[SevenNet-0 (machine-learned potential)] rhombohedral Ge₂PbSi (R3m) (remark: doubtful: it relaxed to a cell whose proportions differ from the given one's by over 8%): conventional cell volume (hexagonal axes, Z = 3) = 332.4 Å³
[r2SCAN+rVV10] hexagonal Bi₅InNb₃ (P6/mmm): conventional cell volume (Z = 1) = 257.9 Å³
[r2SCAN+rVV10] monoclinic Ag₂CoGe₂Te₅ (Pc): conventional cell volume = 1962 Å³, number of atoms in the cell = 80
[r2SCAN meta-GGA] Ca6PtGa2 (P-62m): conventional cell volume = 256.9 Å³, number of atoms in the cell = 9, volume per atom = 28.55 Å³